First-principles data

compound  space group  method  result
RbKBaSrBr6  R3, No. 146  WC  conventional cell volume (hexagonal axes) 1223 Å³; number of formula units Z 3; volume per atom 40.77 Å³
Sr2ZnO2I2  I4/mmm, No. 139  rVV10  conventional cell volume (Z = 2) 334.8 Å³; volume per atom 23.92 Å³
Nb4Se3S5  Cm  HSE06+D3(BJ)  conventional cell volume 447.4 Å³; number of formula units Z 2
WMoS3Te  P3m1, No. 156  PET-OMat-S+D3(BJ) (machine-learned potential)  conventional cell volume 114.2 Å³; number of atoms in the cell 6